The (01-12) surface of SrRu2O8 (space group R-3) (ending in O over O, Ru, O, O and Sr) was studied in r2SCAN meta-GGA, where its outward relaxation of surface O atoms relative to the slab center equals -0.25 Å.